Computed values

tetragonal MgTiRh (space group P4/nmm) by r2SCAN meta-GGA -> phonon energy at 50% accumulation of the 77 K electrical resistivity 17 meV
orthorhombic Ti3Ru3Ni2Al2(010) slab (space group Amm2), t_film = 8.3 Å by r2SCAN meta-GGA -> work function 4.60 eV
CoFeSe3 (space group Pmn21) by r2SCAN+rVV10 -> net spin moment 0.00 μB per atom
orthorhombic ZrAlGe (space group Cmcm) by r2SCAN meta-GGA -> reflectance at 450 nm 52 %, reflectance at 550 nm 53 %, reflectance at 633 nm 51 %, reflectance at 650 nm 52 %
Rb2Nd2PaS6 (space group C2/m) by HSE06 hybrid DFT (remark: 4f levels left out) -> calculated smallest valence-to-conduction band separation at the same k-point 1.87 eV
tetragonal Ti3NiZn2 (space group P4mm) by r2SCAN meta-GGA -> net spin moment 0.00 μB per atom
trigonal ZrCuAu2Zn2 (space group P-3m1) by r2SCAN meta-GGA -> hyperbolic bandwidth 0.00 eV, interband ε2 averaged over 800–2500 nm 39
monoclinic C12H14CuN4O5 (space group C2) by r2SCAN+rVV10 and HSE06 -> ωLO,max 3589 cm⁻¹
cubic Ba2LaBiO6 (space group Pn-3) by r2SCAN meta-GGA -> distance between the nearest bismuth and oxygen atoms 2.11 Å, distance between the nearest lanthanum and oxygen atoms 2.36 Å, distance between the nearest barium and oxygen atoms 2.78 Å
orthorhombic CuMg4O5 (space group Pnnm), compare: mixture by DFT-LDA -> V_LDA 9.06 Å³ per atom, LDA-calculated formation enthalpy ΔHf at 0 K -2.556 eV atom⁻¹, maximum local magnetic moment (LDA) 0.30 μ_B
rhombohedral NiPt(0001) slab (space group R-3m), Ni termination above Pt by r2SCAN meta-GGA -> work function 4.55 eV
triclinic In2SiS5 (space group P-1) by r2SCAN+rVV10 -> E_f -0.71 eV atom⁻¹
TmIn3 (space group Pm-3m) by r2SCAN meta-GGA -> 5d-projected local density of states at the Fermi level per eV per thulium atom 0.56, 5s-projected local density of states at the Fermi level per eV per indium atom 0.14, 5p-projected local density of states at the Fermi level per eV per indium atom 0.28
chalcopyrite BeSnP2, for T = 300 K by r2SCAN meta-GGA -> κL,a 37 W/m·K, lattice thermal conductivity κl in the b direction 37 W/m·K, LTC along the c-axis 33 W/m·K
rhombohedral ZnSb2Te (space group R3m), iodine replacing tellurium, sublattice concentration 1/7 by r2SCAN+D3(BJ) -> substitutional energy 0.13 eV
orthorhombic Mg3V2O8 (space group Cmce), sodium replacing vanadium, sublattice concentration 1/4 by OFR2 -> net μ_spin per cell 4 μ_B, highest spin magnetic moment among all atomic sites 0.749 μ_B
monoclinic Sc3Co4Ga2 (space group C2/m) by r2SCAN + SOC -> spin magnetization 0.40 T
interface between Fe(110) and TiO2(101) (anatase type) by r2SCAN+rVV10 with HSE06 band edges -> Schottky barrier to the conduction band 0.14 eV
KCd2InSe2S2 (space group Fmm2) by PET-OMat-S+D3(BJ) (machine-learned potential) (remark: without LO-TO splitting) -> highest phonon wavenumber at q = 0 (without LO–TO splitting) 325 cm⁻¹
Ca3NbO6 (space group R-3) by r2SCAN meta-GGA -> elastic constant C15 1.4 GPa
monoclinic NaSbS2 (space group C2/m) by r2SCAN meta-GGA -> average Bader volume of Na 9.4 Å³, average Bader volume of Sb 22.3 Å³, average Bader volume of S 31.3 Å³
trigonal Mg6IrCu2 (space group P-3m1) by WC -> calculated VBM–CBM gap 0.00 eV
Au13In2 (space group P-1) by r2SCAN meta-GGA -> volume per atom 18.8 Å³ per atom
tetragonal La2Ir3AuGa4 (space group P-4m2) by r2SCAN meta-GGA -> reflectance at 450 nm 53 %, reflectance at 550 nm 51 %, reflectance at 633 nm 53 %, reflectance at 650 nm 54 %